DFT results

When Cs2H2SeS (space group Pm) is calculated with LDA, the volume of the conventional unit cell is 170.5 Å³ and the number of formula units Z is 1.

We ran r2SCAN on MgCrN2 (space group R-3m) and found that its volume of the conventional unit cell (hexagonal axes, Z = 3) is 110.3 Å³.

We ran r2SCANh on BaMg40Zn7N32 (space group Imm2) and found that its volume of the conventional unit cell (160 atoms) is 1989 Å³.

We ran r2SCAN on Ba4La2Cu2O9 (space group P-4n2) and found that its volume of the conventional unit cell (34 atoms) is 566.1 Å³ and its volume per atom is 16.65 Å³.

We ran PBEsol on YSc3S8 (space group P1) and found that its volume of the conventional unit cell (12 atoms) is 237.1 Å³.

We ran PBEsol on FeCo8 (space group I4/mmm) and found that its volume of the conventional unit cell is 188.7 Å³ and its number of atoms in the cell is 18.

When LiNbOsAl (space group F-43m) is calculated with r2SCAN, the volume of the conventional unit cell (Z = 4) is 232.8 Å³ and the volume per atom is 14.55 Å³.

When ZrTa7NbS (space group P4/nmm) is calculated with PBE, the volume of the conventional unit cell (20 atoms) is 369.8 Å³.

We ran r2SCAN on K2Mg(CO3)2 (space group R-3m) and found that its volume of the conventional unit cell (hexagonal axes) is 395.3 Å³ and its number of atoms in the cell is 33.

When LaYNb2O8 (space group C2) is calculated with LDA, the volume of the conventional unit cell (24 atoms) is 296.9 Å³.

We ran MACE-MPA-0 (machine-learned potential) on HfZrSi4 (space group Amm2) and found that its volume of the conventional unit cell is 196.8 Å³ and its number of formula units Z is 2.

When Zn2LaSi2 (space group P4/mmm) is calculated with LDA, the volume of the conventional unit cell (Z = 1) is 88.46 Å³.

We ran r2SCAN on D019 WIr3 (space group P6_3/mmc) and found that its volume of the conventional unit cell is 115.5 Å³ and its number of atoms in the cell is 8.

We ran PBEsol on TaPdGe (space group P4/nmm) and found that its volume of the conventional unit cell is 98.95 Å³ and its number of atoms in the cell is 6.

We ran PBE on ScInN2 (space group P4/mmm) and found that its volume of the conventional unit cell is 49.62 Å³ and its number of formula units Z is 1.

We ran HSE06 on SrMgSn2O6 (space group R3) and found that its volume of the conventional unit cell (hexagonal axes) is 380.7 Å³, its number of atoms in the cell is 30 and its volume per atom is 12.69 Å³.

We ran vdW-DF3-opt2 on ordered HfBr2.5Cl0.5 (space group Amm2) and found that its volume of the conventional unit cell (16 atoms) is 463.1 Å³.

We ran optB86b-vdW on ordered Cs0.5Na0.5I (space group P4/nmm) and found that its volume of the conventional unit cell (8 atoms) is 369.5 Å³.

When CsCl-type ScAg is calculated with PBEsol, the volume of the conventional unit cell (2 atoms) is 38.67 Å³ and the volume per atom is 19.34 Å³.

When SrRuNiO6 (space group P312) is calculated with r2SCAN, the volume of the conventional unit cell (9 atoms) is 116.3 Å³ and the volume per atom is 12.92 Å³.

When Y3Rh2Sn (space group P4/mmm) is calculated with PBEsol, the volume of the conventional unit cell (6 atoms) is 128.9 Å³.

When Hf3Mn2Co2 (space group C2/m) is calculated with SevenNet-0 (machine-learned potential), the volume of the conventional unit cell (Z = 2) is 223.5 Å³ and the volume per atom is 15.96 Å³.

When CN (space group Pnnm) is calculated with HISS, the volume of the conventional unit cell (8 atoms) is 47.74 Å³.

We ran PET-OMAD-S (machine-learned potential) on Sn2SiGe3 (space group Cm) and found that its volume of the conventional unit cell (Z = 2) is 310.0 Å³.